{"compound": "C1 Nb1 S1 V1", "space_group": "R3m, no. 160", "method": "GGA-PBEsol", "elastic stiffness coefficient c13 [GPa]": 148.4, "elastic stiffness coefficient c33 [GPa]": 339.3, "elastic stiffness coefficient c44 [GPa]": 98.40, "directionally averaged bare plasma frequency [eV]": 4.038, "in-plane Drude plasma frequency [eV]": 4.607, "Drude plasma frequency for light polarized along c [eV]": 2.543}
{"compound": "BaSn2V2O8 (barium tin vanadium oxide)", "space_group": "R-3m, no. 166", "method": "r2SCAN meta-GGA", "electron band mass [mₑ]": 2.33}
{"compound": "boron-doped silicon with a dopant concentration of 10^18.8 cm⁻³, grown at 950 °C under a hydrogen partial pressure of 10^−2.5 bar", "method": "r2SCAN", "log₁₀(p/cm⁻³)": 18.80, "acceptor transition level relative to the VBM [eV]": 0.0274}
{"compound": "Cu2ZnTiSe4 (copper zinc titanium selenide)", "space_group": "I-4, no. 82", "method": "r2SCAN+rVV10", "bulk modulus B_0 [GPa]": 73}
{"compound": "SrAlSi2", "space_group": "P-3m1", "method": "r2SCAN meta-GGA", "mass per unit volume [g/cc]": 3.09, "decomposition energy (negative if stable) [meV per atom]": 14, "cohesive energy per atom [eV/atom]": 4.05, "electronic density of states at the Fermi level N(E_F) [per eV per atom]": 0.16}
{"compound": "C1 Cl2 Ti2", "space_group": "P-3m1, no. 164", "method": "r2SCAN+rVV10, for the best-conducting or the mean polarisation", "lowest plasmon energy ħω_p (highest-conductivity or averaged polarization) [eV]": 5.70}
{"compound": "HgI4", "space_group": "Cmcm", "method": "r2SCAN+rVV10, for the best-conducting or the mean polarisation", "lowest plasmon energy ħω_p (highest-conductivity or averaged polarization) [eV]": 2.43}
{"compound": "LiMgSn4", "space_group": "Pmmm", "method": "r2SCAN meta-GGA", "mass per unit volume [g/cc]": 5.78, "cohesive energy per atom [eV/atom]": 2.74, "electronic density of states at the Fermi level N(E_F) [per eV per atom]": 0.443}
{"compound": "SrPb3Se4 (strontium lead selenide)", "space_group": "Pm-3m, no. 221", "method": "HSE06 hybrid DFT", "computed energy band gap [eV]": 0.8}
{"compound": "HfSn3O8 (hafnium tin oxide)", "space_group": "C222, no. 21", "method": "GGA-PBEsol", "static dielectric constant": 10}
{"compound": "Au-Bi compound Au2Bi", "space_group": "Fd-3m, no. 227", "method": "GGA-PBEsol", "mean density of states in a window of roughly ±0.2 eV centred on E_F [states/eV per atom]": 0.224}
{"compound": "FeO(OH)", "space_group": "P213", "method": "r2SCAN+U", "mass per unit volume [g/cc]": 4.66, "decomposition energy (negative if stable) [meV per atom]": 105, "measured": "FeO(OH) (goethite, Pnma): density 4.4 g/cm³"}
{"compound": "BaTm2Se4", "space_group": "Pnma", "method": "Boltzmann equation in r2SCAN+rVV10", "orientation-averaged phonon thermal conductivity at 300 K from r²SCAN Boltzmann transport calculations [W/m-K]": 2.56, "lowest directional κ_L at 300 K (r2SCAN, phonon BTE) [W/m-K]": 1.87, "proportion of κ_lat due to interband phonon tunnelling at 300 K (r2SCAN with vdW interactions) [%]": 7, "r2SCAN+vdW average phonon linewidth-to-frequency ratio at 300 K [%]": 1.1, "κ_L,max/κ_L,min at 300 K (r2SCAN, BTE)": 2.09}
{"compound": "CsCl-type PdCu", "system": "+1.5% (110) biaxial strain", "method": "GGA-PBEsol", "Fermi velocity averaged over the Fermi surface [10⁵ m/s]": 3.739, "directionally averaged bare plasma frequency [eV]": 5.910, "directionally averaged resistivity–mean free path product [10⁻¹⁶ Ω m²]": 8.631, "energy relative to the unstrained structure [meV per atom]": 5.376, "mean in-plane stress σ_∥ (positive = tensile) [GPa]": 4.217}
{"compound": "antifluorite Ca2Ge", "method": "GGA-PBEsol", "Poisson's ratio ν_H in the Hill approximation": 0.229, "speed of sound (longitudinal, polycrystalline) [km/s]": 5.004, "speed of sound (shear waves, polycrystal) [km/s]": 2.968, "elastic Debye temperature θ_D [K]": 314.8}
{"compound": "NaNCO", "space_group": "R3m", "system": "at 2 GPa", "method": "GW (G0W0@PBE)", "computed direct gap E_g,dir [eV]": 7.970}